{"compound": "Sr3PtAu", "space_group": "P21/c, #14", "method": "r²SCAN", "resistivity times mean free path along worst axis [×10⁻¹⁶ Ω m²]": 53.0}
{"compound": "Co3InSn2", "space_group": "P6/mmm, #191", "method": "r²SCAN", "resistivity times mean free path along worst axis [×10⁻¹⁶ Ω m²]": 35.3}
{"compound": "Ni9Ga2S2", "space_group": "I-4m2", "method": "r²SCAN", "resistivity times mean free path along worst axis [×10⁻¹⁶ Ω m²]": 30.3, "spin polarisation of current [%]": 23}
{"compound": "Zr2Pd2Bi", "space_group": "P4/mbm, #127", "method": "r²SCAN", "resistivity times mean free path along worst axis [×10⁻¹⁶ Ω m²]": 37.0}